First-principles data

According to DFT (PBEsol), KRbNaIrBr6 (space group Cm) has a density of 4.198 g/cm^3, a mean nearest-neighbour distance of 2.714 Å, an average distance between Rb and its 9 nearest neighbours of 3.586 Å and an average distance between K and its 9 nearest neighbours of 3.551 Å.
At the r²SCAN+rVV10 level, monoclinic K₂MgSnBr₆ (space group P2₁/c) shows a ΔEf of -1.5 eV per atom.
At the r²SCAN shifted to the HSE06 gap level, monoclinic Na₄LiBiO₅ (space group C2/m) shows an index of refraction for 589 nm light polarized perpendicular to the bc-plane of 1.90, a b-axis refractive index at 589 nm of 1.93 and a RI at 589 nm (along c) of 1.99.
At the r2SCAN meta-GGA level, orthorhombic Y₅In₂O (space group Pnma) shows a saturation magnetisation μ_0M_s of 0.058 T and a spin polarization at the Fermi level of 0.0 %.